DFT results

CsZn4BiAs2 (P4/mmm) was studied in HISS+SOC (remark: without LO-TO splitting), where its highest Γ-point phonon frequency equals 220 cm⁻¹. Within r2SCAN+U, CrTiF6 (P-1) (remark: without LO-TO splitting) is found to have a highest Γ-point phonon frequency of 605 cm⁻¹. Within PBEsol, Cu3SnTe4 (I-42m, no. 121) (remark: without LO-TO splitting) is found to have a highest Γ-point phonon frequency of 193 cm⁻¹. Within PET-OMat-S (machine-learned potential), CoIn2 (Fm-3m, no. 225) (remark: without LO-TO splitting) is found to have a highest Γ-point phonon frequency of 168 cm⁻¹. Within r2SCAN, ZrW (Fd-3m, no. 227) (remark: without LO-TO splitting) is found to have a highest Γ-point phonon frequency of 203 cm⁻¹. Within PET-OMat-S (machine-learned potential), CaPb4Te5 (I4/m, no. 87) (remark: without LO-TO splitting) is found to have a highest Γ-point phonon frequency of 146 cm⁻¹. Ag3BiSe4 (P-43m, no. 215) was studied in PET-OMAD-S (machine-learned potential) (remark: without LO-TO splitting), where its highest Γ-point phonon frequency equals 170 cm⁻¹. RuIn3 (P42/mnm, no. 136) (+3.6% shear strain between [001] and [110]) was studied in PBEsol (remark: without LO-TO splitting), where its highest Γ-point phonon frequency equals 250 cm⁻¹. Within r2SCAN, Ga2SiO5 (Cmcm, no. 63) (remark: without LO-TO splitting) is found to have a highest Γ-point phonon frequency of 932 cm⁻¹. RePtSe2Te2 (P-3m1, no. 164) was studied in rVV10 (remark: without LO-TO splitting), where its highest Γ-point phonon frequency equals 207 cm⁻¹. Lu3NbN4 (Cmmm, no. 65) was studied in PBEsol (remark: without LO-TO splitting), where its highest Γ-point phonon frequency equals 607 cm⁻¹. Within r2SCAN+rVV10, SnPtS3Se (Cm, no. 8) (remark: without LO-TO splitting) is found to have a highest Γ-point phonon frequency of 333 cm⁻¹.